Simulation summary

non-crystalline Hf0.85Sc0.15O0.77N0.77 | r2SCAN+rVV10 (remark: a learned potential made the glass) | vibrational entropy at 300 K: 2.47 k_B per atom | zero-point vibrational energy: 67.7 meV atom⁻¹
non-crystalline (SiO2)0.718(K2O)0.176(MgO)0.106 | r2SCAN+rVV10 (remark: a learned potential made the glass; the cells have voids) | vibrational entropy at 300 K: 2.21 k_B per atom | zero-point vibrational energy: 89.2 meV atom⁻¹
non-crystalline (SiO2)0.81(CaO)0.19 | r2SCAN+rVV10 (remark: a learned potential made the glass; the cells have voids) | vibrational entropy at 300 K: 1.82 k_B per atom | zero-point vibrational energy: 98.1 meV atom⁻¹
non-crystalline (Al2O3)0.305(HfO2)0.473(Nb2O5)0.221 | r2SCAN+rVV10 (remark: a learned potential made the glass) | vibrational entropy at 300 K: 2.08 k_B per atom | zero-point vibrational energy: 77.6 meV atom⁻¹
non-crystalline (SiO2)0.659(La2O3)0.176(TiO2)0.165 | r2SCAN+rVV10 (remark: a learned potential made the glass) | vibrational entropy at 300 K: 2.14 k_B per atom | zero-point vibrational energy: 85.8 meV atom⁻¹
non-crystalline (Nb2O5)0.78(La2O3)0.22 | r2SCAN+rVV10 (remark: a learned potential made the glass) | vibrational entropy at 300 K: 2.47 k_B per atom | zero-point vibrational energy: 68.6 meV atom⁻¹
non-crystalline Ge11As23Se66 (at.%) | r2SCAN+rVV10 (remark: a learned potential made the glass) | vibrational entropy at 300 K: 4.98 k_B per atom | zero-point vibrational energy: 27.0 meV atom⁻¹
non-crystalline (TiO2)0.554(HfO2)0.316(Ta2O5)0.13 | r2SCAN+rVV10 (remark: a learned potential made the glass) | vibrational entropy at 300 K: 2.24 k_B per atom | zero-point vibrational energy: 72.6 meV atom⁻¹
non-crystalline (Nb2O5)0.68(La2O3)0.32 | r2SCAN+rVV10 (remark: a learned potential made the glass) | vibrational entropy at 300 K: 2.57 k_B per atom | zero-point vibrational energy: 66.8 meV atom⁻¹
non-crystalline (ZrO2)0.57(HfO2)0.218(BaO)0.176(Sc2O3)0.036 | r2SCAN+rVV10 (remark: a learned potential made the glass) | vibrational entropy at 300 K: 2.54 k_B per atom | zero-point vibrational energy: 64.1 meV atom⁻¹
non-crystalline (ZnO)0.373(Ga2O3)0.18(In2O3)0.153(SnO2)0.293 | r2SCAN+rVV10 (remark: a learned potential made the glass) | vibrational entropy at 300 K: 2.55 k_B per atom | zero-point vibrational energy: 64.7 meV atom⁻¹
non-crystalline Al0.76Ba0.12Sr0.12O0.824N0.37 | r2SCAN+rVV10 (remark: a learned potential made the glass) | vibrational entropy at 300 K: 2.00 k_B per atom | zero-point vibrational energy: 81.9 meV atom⁻¹